Calculated properties

1. LiScU₂O₈ (space group C2/m): r2SCAN meta-GGA ρ 7.11 g/cm^3, formation energy with respect to competing phases 12 meV per atom, cohesive energy (E_coh) 6.55 eV atom⁻¹
2. IrPtCu₆ (space group P6̄m2): GGA-PBEsol ρ 13.02 g/cm^3, mean nearest-neighbour (NN) spacing 2.562 Å, a 5.187 Å, c lattice constant 4.207 Å, average Ir-site bond length (12 nearest neighbors) 2.588 Å
3. RaAg₂Hg₂S₄ (space group P4/nbm): r2SCAN+rVV10 ρ 6.27 g/cm^3, formation energy with respect to competing phases 33 meV per atom, cohesive energy (E_coh) 3.08 eV atom⁻¹
4. KFeCoP₂ (space group I4̄m2): r2SCAN meta-GGA ρ 3.99 g/cm^3, formation energy with respect to competing phases 1 meV per atom, cohesive energy (E_coh) 3.94 eV atom⁻¹, electronic DOS g(E_F) 0.22 per eV per atom
5. LuCrF5 (space group C2/c): r2SCAN+U+rVV10 ρ 4.87 g/cm^3, formation energy with respect to competing phases 123 meV per atom
6. ordered Li₂Zr₀.₅Ti₀.₅O₃ (space group C2): r2SCAN meta-GGA ρ 3.80 g/cm^3, formation energy with respect to competing phases 22 meV per atom, cohesive energy (E_coh) 5.70 eV atom⁻¹
7. CaPtGe (space group Pnma): r2SCAN meta-GGA ρ 8.69 g/cm^3, formation energy with respect to competing phases -38 meV per atom, cohesive energy (E_coh) 4.86 eV atom⁻¹, electronic DOS g(E_F) 0.41 per eV per atom
8. Cs₃Ag₃As₂ (space group R3̄m): GGA-PBEsol ρ 5.71 g/cm^3
9. SrMg3Pd (space group P4/mbm): r2SCAN meta-GGA ρ 3.57 g/cm^3, formation energy with respect to competing phases 79 meV per atom, cohesive energy (E_coh) 2.50 eV atom⁻¹, electronic DOS g(E_F) 0.54 per eV per atom
10. SiB₃N₃H₄ (space group C2): r2SCAN+rVV10 ρ 1.48 g/cm^3, formation energy with respect to competing phases 12 meV per atom, cohesive energy (E_coh) 5.07 eV atom⁻¹
11. Rb₂TeI₆ (space group Fm3̄m): r2SCAN+rVV10 ρ 4.54 g/cm^3, formation energy with respect to competing phases 11 meV per atom, cohesive energy (E_coh) 2.31 eV atom⁻¹
12. Mn3Co3NiSn (space group Pmm2): GGA-PBE ρ 8.42 g/cm^3, formation energy with respect to competing phases 42 meV per atom, cohesive energy (E_coh) 4.38 eV atom⁻¹, electronic DOS g(E_F) 0.40 per eV per atom
13. Rb₅Fe₃Cl₁₂ (space group P1): r2SCAN+U+rVV10 ρ 2.88 g/cm^3
14. Cu2AlBS4 (space group P2221), no spin: r2SCAN+rVV10 ρ 3.80 g/cm^3, cohesive energy (E_coh) 4.52 eV atom⁻¹
15. ordered AlSb₀.₈₇₅As₀.₁₂₅ (space group Fmm2): GGA-PBEsol ρ 4.169 g/cm^3, mean nearest-neighbour (NN) spacing 2.607 Å, a 8.639 Å, unit-cell edge length b 17.27 Å, c lattice constant 12.20 Å, mean separation ⟨d⟩ between aluminum and its 4 closest neighbors 2.645 Å
16. Cs2Zn3TeS3 (space group C2/m): r2SCAN+rVV10 ρ 4.63 g/cm^3, formation energy with respect to competing phases 91 meV per atom, cohesive energy (E_coh) 3.06 eV atom⁻¹
17. ThCuSn (space group P6̄m2): GGA-PBEsol ρ 9.97 g/cm^3, electronic DOS g(E_F) 0.68 per eV per atom
18. Rb2K4O3 (space group Immm): r2SCAN meta-GGA ρ 3.02 g/cm^3, formation energy with respect to competing phases 11 meV per atom, cohesive energy (E_coh) 2.61 eV atom⁻¹
19. CoCl₂ (space group Pbcn): GGA-PBE ρ 3.67 g/cm^3, formation energy with respect to competing phases 63 meV per atom, cohesive energy (E_coh) 3.18 eV atom⁻¹; vs observed: CoCl2 (R-3m): density = 3.356 g/cm³ (given as specific gravity), cohesive energy = 3.42 eV per atom (heats of formation)
20. HfNiBi₂ (space group P3m1): DFT-LDA ρ 11.35 g/cm^3, electronic DOS g(E_F) 0.84 per eV per atom
21. KGdGeS₄ (space group P2₁): GGA-PBE ρ 3.53 g/cm^3, formation energy with respect to competing phases -17 meV per atom, cohesive energy (E_coh) 4.20 eV atom⁻¹
22. Ti5CuSb2 (space group I4/mcm): r2SCAN+rVV10 ρ 6.61 g/cm^3, formation energy with respect to competing phases 19 meV per atom, cohesive energy (E_coh) 4.75 eV atom⁻¹, electronic DOS g(E_F) 0.90 per eV per atom
23. TbScSeS₂ (space group Cmcm): r2SCAN meta-GGA ρ 5.26 g/cm^3, formation energy with respect to competing phases 40 meV per atom
24. PaCI (space group Pmmn): r2SCAN+rVV10 ρ 7.21 g/cm^3, formation energy with respect to competing phases 66 meV per atom, cohesive energy (E_coh) 6.16 eV atom⁻¹